Calculated properties

r2SCAN+rVV10 with HSE06 band edges predicts that a Bi₂Se₃/MgPSe₃ van der Waals heterostructure has a barrier height for electrons going from MgPSe₃ to Bi₂Se₃ of -1.82 eV. DFT (r2SCAN) predicts that a ZrNi₂Ga/InAlAs₂(110) Schottky contact has a specific interface energy γi of 0.47 J m-2.